Computed values

1. LiAu2F6 (C2/c): DFT-r2SCAN unit cell volume 529.2 Å³, number of formula units Z 4
2. Ba<sub>3</sub>HfZr<sub>2</sub>Sb<sub>6</sub> (C2/m, No. 12): r2SCAN+SOC volume of the conventional unit cell 780.9 Å³, number of formula units Z 2
3. Pb<sub>2</sub>CoSe<sub>2</sub>Te (P3m1, No. 156): DFT-PBEsol cell volume V (6 atoms) 142.5 Å³
4. AgCuAuSn (Pmmm, No. 47): DFT-r2SCAN cell volume 69.43 Å³, number of formula units Z 1, volume per atom 17.36 Å³
5. Fe<sub>5</sub>Al<sub>3</sub> (Im-3m, No. 229): DFT-PBEsol cell volume 178.6 Å³, number of atoms in the cell 16
6. Ge4Se3 (P-31m): DFT-HSE06 unit cell volume (Z = 2) 385.0 Å³, volume per atom 27.50 Å³
7. YMnFeGe2 (I-4m2): DFT-PBEsol volume of the unit cell (10 atoms) 158.3 Å³
8. Y4As3P (Pm-3m): DFT (LDA) unit-cell volume 181.8 Å³, number of atoms in the cell 8